Computed values

C6H7BrO4 (P21) by r2SCAN+rVV10 → shear modulus G 6.3 GPa, Young's modulus E 15.7 GPa, Poisson's ratio (μ) 0.25, ρ 2.03 g cm⁻³, bulk modulus 10.5 GPa, universal anisotropy index A^U 2.4
YRhIn₂ (#63) by r2SCAN → shear modulus G 31.2 GPa, Young's modulus E 84.5 GPa, Poisson's ratio (μ) 0.35, ρ 8.08 g cm⁻³, bulk modulus 96.0 GPa, universal anisotropy index A^U 2.1
Ti₅CrGa₂ (#115) by r2SCAN → shear modulus G 65.7 GPa, Young's modulus E 165 GPa, Poisson's ratio (μ) 0.26, ρ 5.64 g cm⁻³, bulk modulus 115 GPa, universal anisotropy index A^U 0.09
HgCd₂ (#139) by r2SCAN → shear modulus G 12 GPa, Young's modulus E 33 GPa